Simulation summary

GeO28Si7Y8 in Cm by r²SCAN0 → magnetization M 0.00 μ_B/atom
B2O6U in C2/c by r²SCAN shifted to the HSE06 gap+SOC → direct absorption onset at α = 1 μm⁻¹ 4.48 eV, calculated absorption onset relative to the band gap 0.07 eV, direct absorption onset at α = 10 μm⁻¹ 5.23 eV, direct-transition absorption coefficient α(589 nm) 0.00 per μm, photovoltaic efficiency limit of a 0.5 μm film from direct optical transitions 0.0 %
Al2In in Pmmn, on the lattice of Mg2In by DFT (PBEsol) → calculated VBM–CBM gap 0.00 eV
BaCaGa4O8 in Imm2, gallium antisite on the calcium site, in the growth limit that most favours this defect by r²SCAN with HSE06 band edges → formation energy (charge +1, Fermi level at VBM) -1.43 eV, formation energy (charge 0, Fermi level at VBM) 2.67 eV, formation energy (charge -1, Fermi level at VBM) 6.52 eV
NaAuTe in P63/mmc by DFT (PBEsol) → isotropic shear modulus μ (Hill approximation) 13.12 GPa, isotropic Young's modulus in the Voigt–Reuss–Hill (VRH) scheme 35.09 GPa, elastic constant C11 111.2 GPa, elastic constant C12 72.73 GPa, elastic constant C13 12.41 GPa, elastic constant C33 24.42 GPa
O6Rh2Te in P4_2/mnm by r²SCAN+SOC (remark: The undoped crystal's own electrons and holes change the coefficient by 10 μV/K or more up to 10²⁰ per cm³ at 300 K, up to 10²¹ at 600 K and up to 10²¹ at 900 K, and the second set's often at heavier doping and lower temperature too. Those values, of which some even have their sign reversed, hang on the gap, and on giving electrons and holes the same relaxation time. r2SCAN usually makes a gap too narrow. HSE06 gives these bands a gap of 1.50 eV) → intrinsic Seebeck coefficient at 300 K -192 uV/K, intrinsic Seebeck coefficient at 600 K -156 uV/K, intrinsic Seebeck coefficient at 900 K -142 uV/K
Al6BaPt in P4/mmm by DFT (r2SCAN) (remark: metallic, and in good metals electrons carry most of the heat) → electronic thermal conductivity from the Wiedemann–Franz law at 300 K 52 W/(m K), B/G 1.59, compressional wave velocity 5.43 km s⁻¹, vt 3.17 km s⁻¹, vm 3.52 km s⁻¹, Debye temperature θD 382 K, amorphous limit of the lattice thermal conductivity 0.87 W/(m K)
BaSr2SiO in P4/mmm by r²SCAN+rVV10 → distance between the nearest strontium and oxygen atoms 2.54 Å, distance between the nearest barium and oxygen atoms 2.62 Å, distance between the nearest barium and silicon atoms 3.59 Å